{"formula": "KFeVS3", "sg": "P21/m", "xc": "r²SCAN", "number of 3p electrons per potassium atom in filled states": 6.0, "K 3p-band center vs. VBM (occupied states) [eV]": -14.32, "number of 3d electrons per iron atom in filled states": 6.4, "Fe 3d-band center vs. VBM (occupied states) [eV]": -3.80, "number of 3d electrons per vanadium atom in filled states": 3.7, "V 3d-band center vs. VBM (occupied states) [eV]": -1.94}
{"formula": "monoclinic Sr3Au3Ga8", "sg": "C2/m, No. 12", "xc": "r²SCAN", "ρ × λ (worst axis) [×10⁻¹⁶ Ω m²]": 31.8}
{"formula": "hexagonal Sc3Hf3FeAs2", "sg": "P-62m, No. 189", "xc": "r²SCAN", "Sc atomic magnetic moment μ(Sc) [μB]": 0.18, "Hf atomic magnetic moment μ(Hf) [μB]": 0.05, "Fe atomic magnetic moment μ(Fe) [μB]": 1.94}
{"formula": "HgTiVI6", "sg": "P312", "xc": "r2SCAN+U+rVV10", "density of states effective mass for electrons [m_0]": 3.5, "electron effective density of states (Nc) at 300 K [cm^-3]": 1.6e+20, "energy of the next same-spin conduction band above the lowest conduction band [eV]": 0.03, "ΔE from CBM to opposite-spin CBM [eV]": 0.29, "hole effective mass m_h* [m_0]": 0.42, "density of states effective mass of holes [m_0]": 0.34}
{"formula": "Pd5CuAl6", "sg": "Cmmm", "xc": "r²SCAN", "remark": "metallic, and in good metals electrons carry most of the heat", "bulk-to-shear modulus ratio": 2.76, "longitudinal wave speed c_L [km/s]": 5.72, "transverse sound velocity [km/s]": 2.83, "mean acoustic wave velocity [km/s]": 3.18, "characteristic Debye temperature Θ [K]": 392, "minimum lattice thermal conductivity κ_min [W/(m·K)]": 1.1}
{"formula": "orthorhombic Fe4Co4PtNi", "sg": "Amm2, No. 38", "xc": "GGA-PBEsol", "unit-cell parameter a [angstrom]": 3.513, "lattice parameter b [angstrom]": 3.580, "cell parameter along the c axis [angstrom]": 17.87, "volumetric mass density [g cm⁻³]": 10.54, "average distance from each atom to its closest neighbor [angstrom]": 2.476, "shortest Fe–neighbor distance in the first coordination shell [angstrom]": 2.453}
{"formula": "tetragonal Hf2N (dihafnium nitride)", "sg": "I4_1/amd, No. 141", "xc": "r²SCAN", "remark": "metallic, and in good metals electrons carry most of the heat", "carrier thermal conductivity at 300 K according to the Wiedemann–Franz law [W/(m·K)]": 15, "bulk-to-shear modulus ratio": 1.93, "longitudinal wave speed c_L [km/s]": 4.94, "transverse sound velocity [km/s]": 2.73, "mean acoustic wave velocity [km/s]": 3.04, "characteristic Debye temperature Θ [K]": 363, "minimum lattice thermal conductivity κ_min [W/(m·K)]": 0.93}
{"formula": "tetragonal FePt9Sn2", "sg": "P4/mmm, No. 123", "xc": "r²SCAN", "ΔH_f [eV per atom]": -0.4}
{"formula": "trigonal Ni6PtGe4", "sg": "P3m1, No. 156", "xc": "optB86b-vdW", "electronic density of states near the Fermi level (within about 0.4 eV) [states/eV per atom]": 0.581}
{"formula": "monoclinic SrRh2Si9", "sg": "C2/c, No. 15", "xc": "r²SCAN", "electric field gradient (EFG) V_zz at strontium nuclei [×10²¹ V/m²]": 0.24, "EFG asymmetry (Sr)": 0.74, "Sr quadrupolar coupling magnitude [MHz]": 1.75, "max. NQR freq. (Sr) [MHz]": 0.279}
{"formula": "triclinic Cd3(AsO4)2 (cadmium arsenate)", "sg": "P-1, No. 2", "xc": "r²SCAN", "hull distance [meV atom⁻¹]": 10, "E_coh [eV per atom]": 3.86, "volumetric mass density [g cm⁻³]": 5.85}
{"formula": "ternary skutterudite Ge3Ir2S3", "xc": "r2SCAN+rVV10", "volumetric mass density [g cm⁻³]": 8.09, "E_hull (compound itself excluded from the hull) [meV atom⁻¹]": -100, "E_coh [eV per atom]": 5.17, "observed": "IrGe1.5S1.5 (alloy, skutterudite-type): density 8.12 g/cm³ (298 K, X-ray diffraction)"}
{"formula": "CdIn4As4Se", "sg": "R3m", "case": "C on As's site, site 3a at 0 0 0.25, in the growth that favours it most", "xc": "r2SCAN+rVV10 with HSE06 band edges", "E_f(q = 0, E_F = E_VBM) [eV]": 2.53, "E_f(q = -1, E_F = E_VBM) [eV]": 2.57}
{"formula": "monoclinic Ca3Al2As4", "sg": "C2/c, No. 15", "case": "vacant As site (Va_As), at (0.15, 0.09, 0.94), Wyckoff 8f", "xc": "DD-RSH-CAM", "remark": "further charges may be stable", "(+3/+1) thermodynamic transition level above the valence band edge [eV]": 0.01, "(+3/+1) thermodynamic transition level below the conduction band edge [eV]": 1.86, "(+1/0) thermodynamic transition level above the valence band edge [eV]": 1.15, "(+1/0) thermodynamic transition level below the conduction band edge [eV]": 0.71, "(0/−1) thermodynamic transition level above the valence band edge [eV]": 1.35, "(0/−1) thermodynamic transition level below the conduction band edge [eV]": 0.52}
{"formula": "trigonal Rb2KIrCl6", "sg": "P-3m1, No. 164", "xc": "r2SCAN+rVV10 shifted to the HSE06 gap", "n_∞": 1.68, "ε_inf": 2.83, "589 nm refractive index": 1.71, "static electronic birefringence": 0.006, "birefringence value (Δn) at λ = 589 nm": 0.006, "ν_d": 34}
{"formula": "monoclinic Sr2CaLaTe4", "sg": "P2/m, No. 10", "xc": "r2SCAN+rVV10", "average Bader volume of Sr [Å^3]": 20.4, "average Bader volume of Ca [Å^3]": 15.2, "average Bader volume of La [Å^3]": 24.6, "average Bader volume of Te [Å^3]": 49.2}